First-principles data

Al₅Cu₃Ca in Cmcm
functional: DFT-r2SCAN
3d orbital population per Cu atom (occupied states): 9.7
barycentre of the filled part of the Cu 3d band referenced to the Fermi energy: -3.94 eV
3p orbital population per Al atom (occupied states): 2.5
barycentre of the filled part of the Al 3p band referenced to the Fermi energy: -3.58 eV

Ir₄RhNb₅ in P4/mmm
functional: DFT-r2SCAN
4d orbital population per Nb atom (occupied states): 4.2
barycentre of the filled part of the Nb 4d band referenced to the Fermi energy: -2.67 eV
4d orbital population per Rh atom (occupied states): 8.2
barycentre of the filled part of the Rh 4d band referenced to the Fermi energy: -2.91 eV
5d orbital population per Ir atom (occupied states): 7.9
barycentre of the filled part of the Ir 5d band referenced to the Fermi energy: -3.25 eV

InAg₃Ba₃ in Cmcm
functional: DFT-r2SCAN
5p orbital population per In atom (occupied states): 3.1
barycentre of the filled part of the In 5p band referenced to the Fermi energy: -1.35 eV

Sc2Pt5Al in Pbam
functional: DFT-r2SCAN
3d orbital population per Sc atom (occupied states): 1.8
barycentre of the filled part of the Sc 3d band referenced to the Fermi energy: -3.98 eV
5d orbital population per Pt atom (occupied states): 9.0
barycentre of the filled part of the Pt 5d band referenced to the Fermi energy: -4.16 eV
3p orbital population per Al atom (occupied states): 2.4
barycentre of the filled part of the Al 3p band referenced to the Fermi energy: -4.59 eV